Compound & Symmetry & Functional & Remark & Result \\
\hline
AlAuS2 & No. 13 & PET-MAD-S 1.6 (machine-learned potential) & - & cell volume (Z = 2) 150.8 Å³ \\
Ce2CrNa2S6 & No. 12 & r²SCAN & - & cell volume (Z = 2) 530.6 Å³; volume per atom 24.12 Å³ \\
ScSnSr & No. 129 & GAM & doubtful: it relaxed to a cell whose proportions differ from the given one's by over 8% & cell volume 196.8 Å³; number of formula units Z 2; volume per atom 32.80 Å³ \\
CdCu2S2Se2Sn & No. 42 & PBEsol & - & cell volume 713.0 Å³; number of formula units Z 4 \\
TiV2C2 & R-3m & r²SCAN & - & cell volume (hexagonal axes) 158.4 Å³; number of atoms in the cell 15 \\
B2 TiRu & Pm-3m & SevenNet-0 (machine-learned potential) & - & cell volume 29.38 Å³; number of atoms in the cell 2; volume per atom 14.69 Å³ \\
HfS8Si3 & No. 12 & r²SCAN & - & cell volume 437.8 Å³; number of atoms in the cell 24 \\
CuGa2Zr6 & No. 189 & r²SCAN & - & cell volume 182.0 Å³; number of formula units Z 1; volume per atom 20.22 Å³ \\